Co2TiSi [P63/mmc] by r2SCAN → ΔE for the lowest-energy site swap of two unlike atoms 1.13 eV
Zr₃Si [P4₂/n], elements: metals by r2SCAN → ΔE for the lowest-energy site swap of two unlike atoms 2.98 eV